Task: estimate the DFT (PBE) result for Cs2Cu2HfTe4 (P42/mcm).
Answer: volume of the conventional unit cell 625.1 Å³ and number of formula units Z 2

Task: estimate the r2SCAN meta-GGA result for MgK$_{2}$C$_{4}$ (P4$_{2}$/nnm, No. 134).
Answer: unit cell volume 307.2 Å³, number of formula units Z 2 and volume per atom 21.94 Å³